Calculated properties

The (110) surface of Zr8N7 (C2/m, #12) (top layer half a layer of N, then 2 Zr) was studied in r2SCAN meta-GGA, where its vacuum work function equals 3.4 eV.